BaIn2Te4 (space group P4/nbm)
functional: r2SCAN+rVV10
centre of gravity of the occupied Te 5s states with respect to the top of the valence band: -10.20 eV
occupation n_5p per Te atom: 4.6
centre of gravity of the occupied Te 5p states with respect to the top of the valence band: -1.57 eV

KLi2Bi3S6 (space group C2/m, no. 12)
functional: r2SCAN meta-GGA
centre of gravity of the occupied S 3p states with respect to the top of the valence band: -1.97 eV

RbNaTlBi (space group R3m)
functional: r2SCAN+rVV10
centre of gravity of the occupied Bi 6s states with respect to the top of the valence band: -10.02 eV
occupation n_6p per Bi atom: 4.0
centre of gravity of the occupied Bi 6p states with respect to the top of the valence band: -1.20 eV

ordered Cs1.5Na0.5ThSe3 (space group C2/m, no. 12)
functional: r2SCAN+rVV10
centre of gravity of the occupied Se 4p states with respect to the top of the valence band: -0.95 eV

TlHgAuS2 (space group P2/c)
functional: r2SCAN+rVV10
centre of gravity of the occupied Au 5d states with respect to the top of the valence band: -3.97 eV
occupation n_3p per S atom: 4.8
centre of gravity of the occupied S 3p states with respect to the top of the valence band: -3.19 eV

HgGe2S2 (space group R-3m, no. 166)
functional: r2SCAN+rVV10
centre of gravity of the occupied S 3p states with respect to the top of the valence band: -4.67 eV

CsTlI4 (space group P21/c, no. 14)
functional: r2SCAN+rVV10
centre of gravity of the occupied I 5p states with respect to the top of the valence band: -1.32 eV

PaHTeS (space group R3m)
functional: r2SCAN+rVV10
centre of gravity of the occupied Te 5s states with respect to the top of the valence band: -9.80 eV
occupation n_5p per Te atom: 4.0
centre of gravity of the occupied Te 5p states with respect to the top of the valence band: -1.23 eV
occupation n_3p per S atom: 4.3
centre of gravity of the occupied S 3p states with respect to the top of the valence band: -2.52 eV

BaGd2S4 (space group Pnma, no. 62)
functional: r2SCAN+rVV10
centre of gravity of the occupied S 3p states with respect to the top of the valence band: -1.63 eV

K3Na2TlBr6 (space group C2/m, no. 12)
functional: r2SCAN+rVV10
centre of gravity of the occupied Br 4p states with respect to the top of the valence band: -1.52 eV

ordered K0.5Na0.5PbBr3 (space group R3, no. 146)
functional: r2SCAN+rVV10
centre of gravity of the occupied Br 4p states with respect to the top of the valence band: -1.84 eV

Ag2GeS3 (space group Imm2, no. 44)
functional: r2SCAN meta-GGA
centre of gravity of the occupied S 3p states with respect to the top of the valence band: -3.62 eV